First-principles data

formula; theory; interface energy [J/m²]
Tl/AlSb (001) interface; r2SCAN meta-GGA; 0.504
CoSi/Si (111) interface, with Ga segregated at the interface; r2SCAN meta-GGA; 1.47
CoSi/Si (111) interface, with As segregated at the interface; r2SCAN meta-GGA; 1.48
MgAg/SiGe (110) interface; r2SCAN meta-GGA; 0.73
CuGa2/CdS (0001) interface; r2SCAN meta-GGA; 0.39
NiSb/Ga2AsP (001) interface; r2SCAN meta-GGA; 0.93
ZrSi2/Cd2SeTe (001) interface; r2SCAN meta-GGA; -0.13
Mg/4H-SiC (000-1) interface; r2SCAN meta-GGA; 1.09
FeNi3/diamond (100) interface; r2SCAN meta-GGA; 3.54
VAu2/4H-SiC (000-1) interface; r2SCAN meta-GGA; 1.28
MgAg/AlGaN2 (000-1) interface; r2SCAN meta-GGA; 1.35
NiGe/AlGaAs2 (001) interface; r2SCAN meta-GGA; 1.22
MoSi2/Ge (100) interface; r2SCAN meta-GGA; 2.01
Ta on GaN(000-1); r2SCAN meta-GGA; -0.01
NbPd3/3C-SiC (110) interface; r2SCAN meta-GGA; 1.40
NiGe/c-BN (110) interface; r2SCAN meta-GGA; 3.82